Simulation summary

Crystal, Symmetry, Functional, Cell volume V (hexagonal axes) [Å³], Number of atoms in the cell, Volume per atom [Å³]
lithium indium telluride (LiInTe2), R3m, GGA-PBE, 405.9, 12, 33.82